| Crystal | Space group | Functional | Cell volume (40 atoms) [Å³] | Volume per atom [Å³] |
|---|---|---|---|---|
| monoclinic Sr2Th3Hf5N10 | C2/m, No. 12 | DFT (r2SCAN) | 564.0 | 14.10 |